- YAg<sub>2</sub>InS<sub>4</sub> (Imma): r²SCAN energy above hull 61 meV/atom, cohesive energy 4.02 eV/atom, density 5.46 g/cm³
- LiBaAgSiS<sub>4</sub> (I-4): r²SCAN energy above hull 0.0 meV/atom, cohesive energy 4.21 eV/atom, density 3.77 g/cm³
- Na3PoF (Pm-3m): r²SCAN energy above hull 4 meV/atom, cohesive energy 3.02 eV/atom, density 4.61 g/cm³, formation energy with spin-orbit coupling -1.714 eV/atom
- EuCdB<sub>5</sub>O<sub>10</sub> (P2<sub>1</sub>/c): r²SCAN energy above hull 0.0 meV/atom, cohesive energy 6.28 eV/atom, density 4.88 g/cm³
- BaZnOSe (P3m1): r²SCAN energy above hull 63 meV/atom, cohesive energy 4.17 eV/atom, density 5.39 g/cm³
- ζ-V<sub>2</sub>O<sub>5</sub> (C2/m): r²SCAN energy above hull 35 meV/atom, cohesive energy 5.81 eV/atom, density 3.46 g/cm³; vs measured: V2O5 (Pmmn): cohesive energy 5.6292 eV per atom (0 K), density 3.35 g/cm³ (298 K)
- GeSe2 (Ibam): r2SCAN+rVV10 energy above hull 40 meV/atom, cohesive energy 3.42 eV/atom, density 4.40 g/cm³; vs measured: GeSe2 (orthorhombic): density 4.345 g/cm³; GeSe2 (phase not stated): cohesive energy 3.14 eV per atom (heats of formation)
- NaPuO(AsO<sub>4</sub>) (C2/c): r2SCAN+U energy above hull 49 meV/atom, density 5.73 g/cm³
- Pb(PF<sub>6</sub>)<sub>2</sub> (P-4m2): r2SCAN+rVV10 energy above hull 30 meV/atom, cohesive energy 4.18 eV/atom, density 3.93 g/cm³, formation energy with spin-orbit coupling -2.767 eV/atom
- AgPdIO<sub>6</sub> (P-31c): r²SCAN energy above hull 0.0 meV/atom, cohesive energy 3.15 eV/atom, density 6.20 g/cm³, formation energy with spin-orbit coupling -0.335 eV/atom
- KCa<sub>2</sub>ReN<sub>4</sub> (Pmn2<sub>1</sub>): r²SCAN energy above hull 0.0 meV/atom, cohesive energy 4.88 eV/atom, density 4.28 g/cm³, formation energy with spin-orbit coupling -0.910 eV/atom
- KGaW2O8 (P-3m1): r²SCAN energy above hull 34 meV/atom, cohesive energy 5.81 eV/atom, density 5.15 g/cm³, formation energy with spin-orbit coupling -2.267 eV/atom